First-principles data

We ran r2SCAN meta-GGA on Hf2ZrNi4Si4 (C2/m) and found that its D(E) averaged from about 0.4 eV below to about 0.4 eV above E$_{F}$ is 0.345 states/eV per atom.
When $\mathrm{V_{Pd}}^{×}$ (next to 8 Mg and 2 Pd) in SrMg$_{9}$Pd$_{3}$ (P$\bar{1}$) (periodic cell with 26 atoms) is calculated with DFT (PBEsol), the D(E) averaged from about 0.4 eV below to about 0.4 eV above E$_{F}$ is 0.481 states/eV per atom.
When In$_{5}$GaAlSb$_{7}$ (R3m) is calculated with r2SCAN meta-GGA, the D(E) averaged from about 0.4 eV below to about 0.4 eV above E$_{F}$ is 0.531 states/eV per atom.
When $\mathrm{Zn_{Fe}}$ in MnFeSi$_{2}$ (P4/mmm) (substituted fraction x = 1/8) is calculated with r2SCAN+rVV10, the D(E) averaged from about 0.4 eV below to about 0.4 eV above E$_{F}$ is 0.603 states/eV per atom.
When MnIr$_{3}$ (P6$_{3}$/mmc) is calculated with MS2 (remark: not the ground state), the D(E) averaged from about 0.4 eV below to about 0.4 eV above E$_{F}$ is 1.049 states/eV per atom, the spin polarisation near the Fermi level is 47.74 % and the maximum atom-resolved spin moment is 2.874 μB.
We ran v2-sregTM on Hf$_{5}$Ga$_{6}$ (Cmmm) and found that its D(E) averaged from about 0.4 eV below to about 0.4 eV above E$_{F}$ is 0.474 states/eV per atom.
We ran DFT-LDA on InZrN2 (Fd-3m) and found that its D(E) averaged from about 0.4 eV below to about 0.4 eV above E$_{F}$ is 0.373 states/eV per atom.
When ordered Hf$_{0.5}$Zr$_{0.5}$Nb (Cmm2) is calculated with SCAN, the D(E) averaged from about 0.4 eV below to about 0.4 eV above E$_{F}$ is 1.409 states/eV per atom.
We ran DFT (PBEsol) on TaNb$_{2}$N$_{3}$ (P6$_{3}$mc) and found that its D(E) averaged from about 0.4 eV below to about 0.4 eV above E$_{F}$ is 0.327 states/eV per atom.
When Sn$_{2}$GeTe$_{4}$ (C2/m) is calculated with DFT-LDA, the D(E) averaged from about 0.4 eV below to about 0.4 eV above E$_{F}$ is 0.386 states/eV per atom, the arithmetic mean of the Voigt and Reuss shear moduli is 16.05 GPa, the E$_{VRH}$ is 42.49 GPa, the Poisson's ratio (Voigt–Reuss–Hill average) is 0.324, the v$_{L}$ (polycrystal) is 3.074 km/s and the transverse sound velocity v$_{t}$ of the polycrystalline aggregate is 1.569 km/s.
We ran rev-vdW-DF2 on Ti$_{2}$Pt$_{3}$S$_{3}$Se$_{7}$ (P3m1) (under +3.6% shear between [11$\bar{2}$0] and [1$\bar{1}$00]) and found that its D(E) averaged from about 0.4 eV below to about 0.4 eV above E$_{F}$ is 0.322 states/eV per atom, its strain energy is 4.040 meV atom⁻¹ and its shearing stress (τ) is 1.744 GPa.
When MgCu$_{2}$SnSe$_{2}$S$_{2}$ (P2) (1:1 superlattice) is calculated with DFT (PBEsol), the D(E) averaged from about 0.4 eV below to about 0.4 eV above E$_{F}$ is 0.208 states/eV per atom.
We ran HSE06 hybrid DFT on CaCuSb (P4/nmm) and found that its D(E) averaged from about 0.4 eV below to about 0.4 eV above E$_{F}$ is 0.060 states/eV per atom.
We ran rev-vdW-DF2 on $\mathrm{H_{i}}^{×}$ in Ag$_{2}$SnSb (P2$_{1}$/m) (periodic cell with 32 atoms) and found that its D(E) averaged from about 0.4 eV below to about 0.4 eV above E$_{F}$ is 0.365 states/eV per atom.
When Mn substituting for Si in Fe5B2Si (I4/mcm) (1 in 4) is calculated with HSE06 hybrid DFT, the D(E) averaged from about 0.4 eV below to about 0.4 eV above E$_{F}$ is 0.267 states/eV per atom, the spin polarisation near the Fermi level is -21.17 %, the total magnetic moment per cell is 56.55 μB and the maximum atom-resolved spin moment is 3.710 μB.
We ran LAK on MnFe (P4/mmm) and found that its D(E) averaged from about 0.4 eV below to about 0.4 eV above E$_{F}$ is 1.484 states/eV per atom.
When $\mathrm{Au_{In}}$ in rock salt InAs (substituted fraction x = 1/27) is calculated with DFT (PBEsol) (remark: doubtful), the D(E) averaged from about 0.4 eV below to about 0.4 eV above E$_{F}$ is 0.455 states/eV per atom.
When RhNi$_{2}$Al$_{3}$ (P4/mmm) is calculated with TASK, the D(E) averaged from about 0.4 eV below to about 0.4 eV above E$_{F}$ is 0.373 states/eV per atom.
When TaVN (P3m1) is calculated with vdW-DF-cx, the D(E) averaged from about 0.4 eV below to about 0.4 eV above E$_{F}$ is 0.531 states/eV per atom.
When substitutional vanadium on the Pb site (site 2 of 2) in PtNiPb$_{2}$O$_{6}$ (R3) (substituted fraction x = 1/6) is calculated with DFT (PBEsol) (remark: not the ground state; doubtful: two programs disagree under PBEsol), the D(E) averaged from about 0.4 eV below to about 0.4 eV above E$_{F}$ is 0.400 states/eV per atom, the spin polarisation near the Fermi level is -17.27 %, the total magnetic moment per cell is 4.396 μB and the maximum atom-resolved spin moment is 1.404 μB.